Compound	Symmetry	Case	Functional	Result
Y3Pd5Al	Imma, no. 74	-	r2SCAN	heat of formation -0.94 eV atom⁻¹
RbScSSe	R3m, no. 160	keeping the KScSSe lattice	r2SCAN	polycrystalline shear modulus in the Voigt-Reuss-Hill approximation 34.66 GPa; polycrystalline Young's modulus (Hill) 87.69 GPa; c11 104.8 GPa; c12 33.26 GPa; c13 43.32 GPa